{"formula": "Cu₄HoNi", "sg": "#65", "xc": "r2SCAN", "V/N [A^3/atom]": 14.0}
{"formula": "NbTa₂V", "sg": "#123", "xc": "r2SCAN", "V/N [A^3/atom]": 17.1}
{"formula": "BPt₃Sm", "sg": "#99", "xc": "r2SCAN", "V/N [A^3/atom]": 16.1}
{"formula": "Bi2O2Te", "sg": "I4/mmm", "xc": "r2SCAN+rVV10", "V/N [A^3/atom]": 20.0}